r2SCAN+rVV10 gives Hg2Li3CsS4 (P3m1) a net magnetic moment of 0.00 μB/formula unit.

DFT (r2SCAN) gives Li2GeSi (I-4) a net magnetic moment of 0.00 μB/formula unit.